- CsGa3S5 [P21/c, No. 14]: r²SCAN+rVV10 phonon entropy S_ph(50 K) 43.2 J/(mol K), phonon entropy S_ph(100 K) 108.9 J/(mol K), phonon entropy S_ph(200 K) 215.1 J/(mol K), phonon entropy S_ph(298 K) 291.6 J/(mol K), phonon entropy S_ph(600 K) 440.1 J/(mol K), phonon entropy S_ph(1000 K) 552.6 J/(mol K)
- ordered NiGe0.125Si0.875 [P-1, No. 2]: r2SCAN E_above_hull 12 meV per atom, cohesive energy of the solid 5.06 eV/atom, Fermi-level density of states 0.26 per eV per atom, bare electronic specific heat coefficient γ 1.24 mJ/(mol K²), crystal density 6.35 g/cm^3
- KBa4Bi3O [I4/mcm, No. 140]: r²SCAN+rVV10 phonon entropy S_ph(50 K) 96.3 J/(mol K), phonon entropy S_ph(100 K) 208.8 J/(mol K), phonon entropy S_ph(200 K) 347.4 J/(mol K), phonon entropy S_ph(298 K) 433.8 J/(mol K), phonon entropy S_ph(600 K) 587.7 J/(mol K), phonon entropy S_ph(1000 K) 702.0 J/(mol K)
- CoNi [Pm-3m]: PBEsol+DMFT Sommerfeld constant 56.54 mJ/(mol K²)
- TaMoCo3Al3 [Pmm2, No. 25]: PBEsol+DMFT Sommerfeld constant 47.456 mJ/(mol K²)
- MgHfNi2 [Fm-3m]: r2SCAN E_above_hull 51 meV per atom, cohesive energy of the solid 4.67 eV/atom, Fermi-level density of states 0.63 per eV per atom, bare electronic specific heat coefficient γ 5.96 mJ/(mol K²), crystal density 9.08 g/cm^3, formation energy E_f calculated with spin–orbit coupling (SOC) -0.330 eV/atom
- amorphous Zn47Sn37Ga16 oxide: r²SCAN+rVV10 (remark: a learned potential made the glass) S_vib(300 K) 2.55 k_B per atom, zero-point energy 64.4 meV per atom
- La4VOSe6 [P63mc, No. 186]: r2SCAN phonon entropy S_ph(50 K) 64 J/(mol K), phonon entropy S_ph(100 K) 176 J/(mol K), phonon entropy S_ph(200 K) 346 J/(mol K), phonon entropy S_ph(298 K) 456 J/(mol K), phonon entropy S_ph(600 K) 660 J/(mol K), phonon entropy S_ph(1000 K) 811 J/(mol K)